According to SevenNet-l3i5 (machine-learned potential), Ga4As3N (space group P-43m, #215) has a unit cell volume of 159.3 Å³ and a number of formula units Z of 1. At the MACE-MPA-0+D3(BJ) (machine-learned potential) level, ordered Zn0.75Cd0.25Se (space group I-42m, #121) shows a cell volume V of 381.2 Å³, a number of atoms in the cell of 16 and a volume per atom of 23.82 Å³. According to GGA-PBE, Dy2CoPb4 (space group P4/nmm, #129) has a unit cell volume (14 atoms) of 381.8 Å³ and a volume per atom of 27.27 Å³. At the r²SCAN level, Rb2CdSiTe4 (space group I-42m) shows a unit-cell volume (16 atoms) of 575.2 Å³. According to GGA-PBEsol, Ag2CuSiTe4 (space group I-42m, #121) has a conventional cell volume (Z = 2) of 444.7 Å³. According to HSE06+D3(BJ), ordered Mo0.5W0.5NbSe4 (space group Pmm2, #25) has a conventional cell volume (12 atoms) of 234.8 Å³ and a volume per atom of 19.57 Å³. At the rev-vdW-DF2 level, MgHf2N2S2 (space group R-3m, #166) shows a unit-cell volume (hexagonal axes) of 317.5 Å³ and a number of atoms in the cell of 21. According to GGA-PBEsol, Zr4Ti2Ge3 (space group Amm2, #38) has a unit cell volume (Z = 2) of 337.1 Å³.